Computed values

Within LDA, W3PN2 (space group R32, rhombohedral) is found to have a volume of the conventional unit cell (hexagonal axes, Z = 3) of 207.7 Å³.
Cr2F5 (space group C2/c) was studied in r²SCAN+U, where its unit cell volume equals 357.6 Å³ and its number of atoms in the cell equals 28.
La6RhAu3 (space group P21/c, monoclinic) was studied in r2SCAN, where its conventional cell volume equals 631.4 Å³ and its number of atoms in the cell equals 20.
YIn2Ga2N5 (space group Imm2, orthorhombic) was studied in PET-MAD-S 1.6+D3(BJ) (machine-learned potential), where its volume of the conventional unit cell equals 282.9 Å³, its number of formula units Z equals 2 and its volume per atom equals 14.14 Å³.